Calculated properties

indium aluminum gallium arsenide (In2AlGa3As6) (P1); optB88-vdW (remark: doubtful: it includes the strain energy of another functional's geometry); energy of formation: -0.32 eV/atom
gallium scandium nitride (GaSc4N5) (I-4); optPBE-vdW; energy of formation: -1.49 eV/atom